{"formula": "rhombohedral ScCsSeTe", "sg": "R3m, no. 160", "xc": "r²SCAN", "volume per atom [Å3/atom]": 33}
{"formula": "orthorhombic SnMnCs2Te4", "sg": "Fddd, no. 70", "xc": "r²SCAN+rVV10", "paramagnetic Curie temperature θp [K]": -29}
{"formula": "face-centered cubic Pt(100) deposited on α-CaF2(111)", "xc": "r²SCAN+rVV10", "remark": "this method failed a lab check: work of separation", "W_sep [J/m²]": 0.547}
{"formula": "tetragonal Ba2Se3", "sg": "I4_1md, no. 109", "xc": "r²SCAN+rVV10", "ab-plane hole mass [m_e]": 0.82, "hole effective mass along [001] [m_e]": 13}